Calculated properties

1. hexagonal CaCu3Mg2 in P63/mmc: r2SCAN hull distance 101 meV atom⁻¹, cohesive energy 2.89 eV/atom, D(EF) 0.38 per eV per atom, bare Sommerfeld coefficient 5.40 mJ/(mol K²), volumetric mass density 4.30 g/cm3
2. triclinic Ag2BaZn2 in P-1: r2SCAN hull distance 71 meV atom⁻¹, cohesive energy 2.32 eV/atom, D(EF) 0.49 per eV per atom, bare Sommerfeld coefficient 5.75 mJ/(mol K²), volumetric mass density 6.66 g/cm3